## NaLaZr₂O₆ (space group I4̄2m, #121)
DFT (PBEsol) results
unit cell volume: 266.4 Å³
number of atoms in the cell: 20
volume per atom: 13.32 Å³

## defect chalcopyrite zinc thiogallate (space group I4̄, #82)
PET-MAD-S 1.6+D3(BJ) (machine-learned potential) results
unit cell volume: 287.3 Å³
number of formula units Z: 2

## VNi₆In (space group P4/mmm, #123)
DFT (PBEsol) results
volume of the unit cell: 92.64 Å³
number of formula units Z: 1

## CaF2-type nickel disilicide
r2SCAN meta-GGA results
unit cell volume: 157.2 Å³
number of formula units Z: 4

## Zr₆BeAs₂ (space group P6̄2m, #189)
r2SCAN meta-GGA results
cell volume V: 175.0 Å³
number of formula units Z: 1

## Nb2SSeTe2 (space group P3m1)
rev-vdW-DF2 results
unit-cell volume: 140.2 Å³
number of formula units Z: 1

## MgCd₂Nd (space group Fm3̄m, #225)
DFT (PBEsol) results
unit cell volume: 378.9 Å³
number of formula units Z: 4
volume per atom: 23.68 Å³

## NdRu₂O₅ (space group C2/c, #15)
r2SCAN meta-GGA results
unit cell volume (32 atoms): 362.6 Å³

## HfZrTi₂O₈ (space group C2/m, #12)
MACE-MPA-0 (machine-learned potential) results
unit cell volume: 284.2 Å³
number of formula units Z: 2

## LaAgMgSe₃ (space group Amm2, #38)
r2SCAN+rVV10 results
unit cell volume: 3541 Å³
number of formula units Z: 24

## Mn₂Fe₃In₃ (space group Pmmm, #47)
MACE-MPA-0 (machine-learned potential) results
volume of the conventional unit cell: 125.4 Å³
number of atoms in the cell: 8

## β-MnO2 (space group P42/mnm)
DFT (PBEsol) results
remark: not the ground state
cell volume V: 55.70 Å³
number of formula units Z: 2